According to RPBE, Cu2ZrTe3(20-1) surface [C2/m] (remark: relaxed again to a volume 9% larger than its try's) has an adsorption energy of OH calculated with the RPBE functional of -0.34 eV, an adsorption energy of OOH calculated with the RPBE functional of 3.06 eV and an E_ads(OH) − E_ads(OOH) (RPBE) of -3.399 eV.
At the RPBE level, ZrZn3(0001) surface [P63/mmc] (slab: large) shows an adsorption energy of OH calculated with the RPBE functional of -1.63 eV.